DFT results

Within r2SCAN, orthorhombic EuGeMn2N (Cmcm, #63) is found to have an E_above_hull of 0.0 meV per atom, an atomization energy per atom of 4.21 eV/atom, a DOS(E_F) of 0.57 per eV per atom, a γ_band of 6.65 mJ/(mol K²) and a ρ_calc of 7.26 g/cm³.
orthorhombic Rh2Si4Y (Pnma, #62) was studied in r2SCAN, where its E_above_hull equals 82 meV per atom, its atomization energy per atom equals 5.58 eV/atom, its DOS(E_F) equals 0.18 per eV per atom, its γ_band equals 2.87 mJ/(mol K²) and its ρ_calc equals 6.23 g/cm³.
tetragonal AsCa8Sb5 (I-4, #82) was studied in r²SCAN+rVV10, where its E_above_hull equals 36 meV per atom, its atomization energy per atom equals 3.69 eV/atom, its DOS(E_F) equals 0.67 per eV per atom, its γ_band equals 22.0 mJ/(mol K²), its ρ_calc equals 4.09 g/cm³ and its heat of formation with spin-orbit effects included equals -1.209 eV/atom.
orthorhombic B2Rh3 (Fdd2, #43) was studied in r2SCAN, where its E_above_hull equals 46 meV per atom, its atomization energy per atom equals 6.07 eV/atom, its DOS(E_F) equals 0.47 per eV per atom, its γ_band equals 5.55 mJ/(mol K²) and its ρ_calc equals 9.48 g/cm³.
Within r2SCAN, Zr6IrZn (R-3) is found to have an E_above_hull of 80 meV per atom, an atomization energy per atom of 5.63 eV/atom, a DOS(E_F) of 1.06 per eV per atom, a γ_band of 20.00 mJ/(mol K²), a ρ_calc of 8.16 g/cm³ and a heat of formation with spin-orbit effects included of -0.289 eV/atom.
Within r2SCAN, cubic InPdPtZr (F-43m, #216) is found to have an E_above_hull of 30 meV per atom, an atomization energy per atom of 5.33 eV/atom, a DOS(E_F) of 0.58 per eV per atom, a γ_band of 5.48 mJ/(mol K²), a ρ_calc of 11.77 g/cm³ and a heat of formation with spin-orbit effects included of -0.852 eV/atom.
Within r2SCAN, PdCu3Al2 (Fddd) is found to have an E_above_hull of 58 meV per atom, an atomization energy per atom of 4.21 eV/atom, a DOS(E_F) of 0.27 per eV per atom, a γ_band of 3.78 mJ/(mol K²) and a ρ_calc of 7.54 g/cm³.
tetragonal Mo5Nb4W (P4/mmm, #123) was studied in r2SCAN, where its E_above_hull equals 9 meV per atom, its atomization energy per atom equals 6.30 eV/atom, its DOS(E_F) equals 0.55 per eV per atom, its γ_band equals 13.0 mJ/(mol K²), its ρ_calc equals 10.42 g/cm³ and its heat of formation with spin-orbit effects included equals -0.113 eV/atom.
orthorhombic Au7Ga2Zn2 (Imm2, #44) was studied in r2SCAN, where its E_above_hull equals 61 meV per atom, its atomization energy per atom equals 3.08 eV/atom, its DOS(E_F) equals 0.28 per eV per atom, its γ_band equals 7.3 mJ/(mol K²), its ρ_calc equals 14.78 g/cm³ and its heat of formation with spin-orbit effects included equals -0.125 eV/atom.
Within r²SCAN+rVV10, Ag2TaSe4 (P-42m) is found to have an E_above_hull of 121 meV per atom, an atomization energy per atom of 4.01 eV/atom, a DOS(E_F) of 0.79 per eV per atom, a γ_band of 13.09 mJ/(mol K²), a ρ_calc of 5.97 g/cm³ and a heat of formation with spin-orbit effects included of -0.368 eV/atom.
tetragonal CrFeP2Sr (I-4m2, #119) was studied in r2SCAN, where its E_above_hull equals 13 meV per atom, its atomization energy per atom equals 4.14 eV/atom, its DOS(E_F) equals 0.48 per eV per atom, its γ_band equals 5.70 mJ/(mol K²) and its ρ_calc equals 4.58 g/cm³.
Within r2SCAN, tetragonal Ge2Ni4Sr (I4/mcm, #140) is found to have an E_above_hull of 67 meV per atom, an atomization energy per atom of 4.35 eV/atom, a DOS(E_F) of 0.59 per eV per atom, a γ_band of 9.66 mJ/(mol K²) and a ρ_calc of 7.53 g/cm³.
trigonal Nb2S4Se2V (P3m1, #156) was studied in r²SCAN+rVV10, where its E_above_hull equals 68 meV per atom, its atomization energy per atom equals 5.11 eV/atom, its DOS(E_F) equals 0.32 per eV per atom, its γ_band equals 6.75 mJ/(mol K²) and its ρ_calc equals 4.68 g/cm³.
Within r2SCAN, LaRu2SnP (P4/nmm) is found to have an E_above_hull of 56 meV per atom, an atomization energy per atom of 5.39 eV/atom, a DOS(E_F) of 0.70 per eV per atom, a γ_band of 8.30 mJ/(mol K²), a ρ_calc of 8.67 g/cm³ and a heat of formation with spin-orbit effects included of -0.760 eV/atom.
tetragonal Ba2PtRh3Sb4 (P-4m2, #115) was studied in r2SCAN, where its E_above_hull equals 43 meV per atom, its atomization energy per atom equals 4.43 eV/atom, its DOS(E_F) equals 0.55 per eV per atom, its γ_band equals 12.9 mJ/(mol K²), its ρ_calc equals 8.95 g/cm³ and its heat of formation with spin-orbit effects included equals -0.789 eV/atom.
Within r2SCAN, cubic Al12Ni (Im-3, #204) is found to have an E_above_hull of 85 meV per atom, an atomization energy per atom of 3.71 eV/atom, a DOS(E_F) of 0.43 per eV per atom, a γ_band of 13.1 mJ/(mol K²) and a ρ_calc of 3.08 g/cm³.